Simulation summary

Crystal & Space group & System & Method & Remark & Result & observed \\
\hline
rhombohedral Th$_{3}$O$_{4}$S(10$\bar{1}$4) & No. 166 & - & r2SCAN+rVV10 & - & surface energy 1.13 J/m² & - \\
trigonal Bi$_{3}$Al$_{2}$Ti$_{9}$Cs & No. 164 & - & r2SCAN+rVV10 & - & mean surface energy of the equilibrium shape 0.42 J/m²; share of the equilibrium shape on its main form of face 81 %; elongation of the equilibrium shape 1 & - \\
rhombohedral Zr$_{2}$BS & No. 166 & - & DFT (r2SCAN) & - & states at the Fermi level 0.31 per eV per atom & - \\
cubic PaLuRa$_{2}$O$_{6}$ & No. 225 & - & DFT (r2SCAN) & - & formation energy -3.59 eV per atom & - \\
C15H10AgN5O4(001) & P2_1, #4 & H (out of CH) termination above H, C, C (out of CH) and H, from the bulk band edges & hybrid DFT (HSE06) & - & surface electron affinity 2.06 eV & - \\
monoclinic SnRhS & No. 14 & at 600 K & DFT (r2SCAN) & - & cubic forces at classical thermal displacements percent of harmonic 22; four phonon percent of heat carrying phonons scattering 5; tunnelling percent of conductivity 2 & - \\
monoclinic ordered In$_{0.5}$Al$_{0.5}$Se & No. 15 & - & DFT (r2SCAN) & - & density 4.31 g/cm³; energy above competing phases 60 meV/atom; cohesive energy 3.55 eV/atom & - \\
Cs2RbErO3 & C2/m & - & r2SCAN+rVV10 & 4f moments left out & net magnetic moment 0.00 μB per atom & - \\
monoclinic Zn$_{3}$CoHf & No. 11 & - & DFT (r2SCAN) & - & elastic constant (C11) 201 GPa; elastic constant (C12) 71.2 GPa; elastic constant (C13) 84.0 GPa; elastic constant (C22) 228 GPa; elastic constant (C23) 67.3 GPa; elastic constant (C33) 212 GPa & - \\
BiTe & P-3m1 & - & DFT (LDA) & - & shear modulus 25 GPa; Young's modulus 64 GPa & - \\
rhombohedral Y$_{8}$CO$_{4}$N$_{3}$ & No. 166 & - & DFT (r2SCAN) & - & resistivity times mean free path along worst axis 15.8 ×10⁻¹⁶ Ω m² & - \\
tetragonal AlSr$_{2}$BaO$_{4}$F & No. 140 & - & HSE06+BSE & - & binding energy of the lowest direct exciton 0.707 eV; refractive index at 589 nm with excitons 1.903 & - \\
cubic Pb$_{3}$P$_{4}$ & No. 215 & - & hybrid DFT (HSE06) & - & calculated band gap 0.50 eV & - \\
cubic IrScSb & No. 216 & - & DFT (r2SCAN) & - & colour CIELAB (L*) 65; colour CIELAB (a*) -3; colour CIELAB (b*) -9; colour CIELAB (C*) 10 & - \\
orthorhombic Bi$_{2}$Sc$_{5}$Sb$_{2}$ & No. 64 & - & DFT (r2SCAN) & - & states at the Fermi level per eV per atom of its element (Sc 3d) 0.67; states at the Fermi level per eV per atom of its element (Bi 6s) 0.004; states at the Fermi level per eV per atom of its element (Bi 6p) 0.049; states at the Fermi level per eV per atom of its element (Sb 5s) 0.005; states at the Fermi level per eV per atom of its element (Sb 5p) 0.061 & - \\
CdSiAsP & I212121 & - & DFT (r2SCAN) & signs depend on the cell's orientation & second-harmonic coefficient (d14) -97.2 pm/V & - \\
thortveitite-type erbium disilicate & - & - & hybrid DFT (HSE06) & - & electronic permittivity 2.96; refractive index 1.72; birefringence 0.056; reflectance below the gap 0.070; electronic polarisability 13.2 Å³ per formula unit & - \\
cubic La$_{3}$CdO & No. 221 & -1% uniaxial strain along [110] & hybrid DFT (HSE06) & without LO-TO splitting & highest zone-center phonon frequency 344 cm⁻¹ & - \\
hexagonal YSi$_{2}$(10$\bar{1}$0) grown on BaSrTi$_{2}$O$_{6}$(110) [perovskite (100)] & - & - & r2SCAN+rVV10 & this method failed a lab check: work of separation & work of separation 1.56 J/m² & - \\
K$_{2}$Co(SO$_{4}$)$_{2}$·6H$_{2}$O Tutton's salt & - & - & r2SCAN+U & - & energy above hull 0.0 meV/atom; density 2.23 g/cm³ & density 2.22 g/cm³ \\
orthorhombic UPb$_{2}$S$_{4}$ & No. 55 & - & r2SCAN+rVV10 shifted to the HSE06 gap & - & refractive index at long wavelengths 2.75; electronic permittivity 7.57; refractive index at 589 nm 3.08; birefringence at long wavelengths 0.167; birefringence at 589 nm 0.250; onset of direct absorption at 1 per μm 2.13 eV & - \\
orthorhombic SnInNb$_{6}$ & No. 38 & - & DFT (r2SCAN) & - & interband ε2 (3 eV) 22; interband ε2 (5 eV) 12 & - \\
Sc2Rh4ZnSn & R-3m & - & DFT (r2SCAN) & - & bulk modulus 172 GPa & - \\
NbNi4Cu & F-43m & - & DFT (r2SCAN) & - & interband ε2 (3 eV) 19; interband ε2 (5 eV) 8.5 & - \\